## TlScS2 (#194)
r2SCAN+rVV10 results
conventional cell volume (8 atoms): 182.4 Å³
volume per atom: 22.80 Å³

## Ti4Be3Si3 (#11)
r²SCAN results
volume of the unit cell (Z = 2): 261.2 Å³
volume per atom: 13.06 Å³

## α-quartz GeO2 (#154)
WC results
cell volume V (Z = 3): 119.3 Å³

## Pt3Pd2Cu (#164)
EAM (force field) results
unit cell volume: 84.91 Å³
number of formula units Z: 1

## Ag2GaAlSe4 (#82)
HSE06 results
unit-cell volume (16 atoms): 399.2 Å³

## UPt4Au (F-43m)
r²SCAN results
volume of the unit cell: 428.6 Å³
number of formula units Z: 4

## MgSeS (#198)
r2SCAN+rVV10 results
volume of the conventional unit cell: 245.9 Å³
number of formula units Z: 4

## ZrPdSi (#189)
r²SCAN results
volume of the unit cell: 148.3 Å³
number of atoms in the cell: 9
volume per atom: 16.48 Å³

## AlB2-type CrB2
B3LYP results
unit cell volume: 24.36 Å³
number of formula units Z: 1

## W5Co (#65)
EAM (force field) results
unit-cell volume: 185.1 Å³
number of atoms in the cell: 12

## U3O8 (#189)
r²SCAN results
conventional cell volume (Z = 1): 165.8 Å³
volume per atom: 15.07 Å³

## orthorhombic TmCoO3
r2SCAN+U results
unit cell volume: 198.8 Å³
number of atoms in the cell: 20

## Ba2Tb2Cu2Ti2O11 (#123)
r2SCAN+U results
unit cell volume (19 atoms): 236.2 Å³

## RbCa2TaO5 (Immm)
r²SCAN results
unit cell volume (18 atoms): 264.9 Å³

## GeSi15 (#156)
Tersoff (force field) results
unit cell volume: 323.0 Å³
number of formula units Z: 1

## PrInO3 (Pnma)
r²SCAN results
cell volume V: 277.4 Å³
number of atoms in the cell: 20
volume per atom: 13.87 Å³

## EuCo2P2 (#139)
PBEsol results
unit-cell volume: 139.9 Å³
number of formula units Z: 2

## 3R-Lu2CCl2
HSE06+D3(BJ) results
unit cell volume (hexagonal axes, Z = 3): 295.1 Å³

## AgCuO2 (#47)
r²SCAN results
unit-cell volume: 51.10 Å³
number of formula units Z: 1
volume per atom: 12.78 Å³

## Hf5S4 (#87)
HSE06 results
volume of the unit cell: 352.8 Å³
number of formula units Z: 2

## InAl3Te2S2 (Cm)
rVV10 results
cell volume: 445.6 Å³
number of formula units Z: 2

## Ta2PtNiCu2Al2 (#115)
PBEsol results
unit cell volume (Z = 1): 112.5 Å³

## Ba2La3ZnS4 (I4/mmm)
r²SCAN results
conventional cell volume: 586.6 Å³
number of atoms in the cell: 20
volume per atom: 29.33 Å³

## KNbTe2 (P63/mmc)
r2SCAN+rVV10 results
cell volume V (Z = 2): 222.8 Å³
volume per atom: 27.85 Å³

## TaMoN (P4/nmm)
SevenNet-l3i5 (machine-learned potential) results
volume of the conventional unit cell: 75.30 Å³
number of atoms in the cell: 6
volume per atom: 12.55 Å³

## La2SiAs (Cmcm)
r²SCAN results
cell volume: 454.7 Å³
number of formula units Z: 4
volume per atom: 28.42 Å³

## SnP2Se6 (#146)
optB86b-vdW results
unit cell volume (hexagonal axes): 695.0 Å³
number of atoms in the cell: 27

## SiSe2 (#154)
LDA results
volume of the conventional unit cell (Z = 3): 214.2 Å³

## AgHg2GaSeS3 (#8)
HSE06 results
conventional cell volume: 394.6 Å³
number of atoms in the cell: 16
volume per atom: 24.67 Å³

## In4TeSeS2 (#42)
r²SCAN results
unit cell volume (32 atoms): 920.9 Å³
volume per atom: 28.78 Å³

## HfZr3P4 (P3m1)
PET-OMat-S (machine-learned potential) results
cell volume V: 296.8 Å³
number of formula units Z: 2

## Mo3B2S9 (#189)
r2SCAN+rVV10 results
conventional cell volume (14 atoms): 254.0 Å³
volume per atom: 18.14 Å³